DFT results

- Nb2BAs (P63/mmc, no. 194): DFT (r2SCAN) quadrupole coupling size (B) 0.059 MHz, highest NQR line (B) 0.030 MHz, field gradient Vzz (As) -3.95 ×10²¹ V/m², field gradient's asymmetry (As) 0.00, quadrupole coupling size (As) 29.7 MHz, highest NQR line (As) 14.8 MHz
- Al3Cu2CoSc3 (P-62m, no. 189): TPSS density of states within about 0.2 eV of the Fermi level 0.912 states/eV per atom
- Co2TiMg (P4/mmm, no. 123): DFT (r2SCAN) quadrupole coupling size (Ti) 17.1 MHz, highest NQR line (Ti) 3.66 MHz, field gradient Vzz (Co) -0.92 ×10²¹ V/m², field gradient's asymmetry (Co) 0.00, quadrupole coupling size (Co) 9.37 MHz, highest NQR line (Co) 2.01 MHz
- A7 Sb, biaxially strained by -1.5% in the (10-10) plane: DFT (PBEsol) density of states within about 0.2 eV of the Fermi level 0.085 states/eV per atom, energy relative to the unstrained cell 2.631 meV/atom, mean in-plane stress, positive in tension -1.041 GPa
- MoNbB3 (Cmcm, no. 63): DFT (r2SCAN) elastic constant (C11) 504 GPa, elastic constant (C12) 205 GPa, elastic constant (C13) 188 GPa, elastic constant (C22) 572 GPa, elastic constant (C23) 143 GPa, elastic constant (C33) 613 GPa
- zirconium nitride/4H-SiC(0001) contact: r2SCAN with HSE06 band edges (remark: this method failed its lab check) electron barrier 1.77 eV, hole barrier 1.37 eV
- La(SO4)Br (C2/m): DFT (r2SCAN) energy above hull 25 meV/atom, cohesive energy 5.11 eV/atom, density 4.32 g/cm³
- Ca2NBr (R-3m, no. 166), holes: r2SCAN+SOC (remark: The holes are so heavy that they may hop rather than move in bands, which the calculation assumes) Seebeck coefficient at 900 K (doping 1e+18 per cm³) 941 μV/K, Seebeck coefficient at 900 K (doping 1e+19 per cm³) 743 μV/K, Seebeck coefficient at 900 K (doping 1e+20 per cm³) 545 μV/K, Seebeck coefficient at 900 K (doping 1e+21 per cm³) 346 μV/K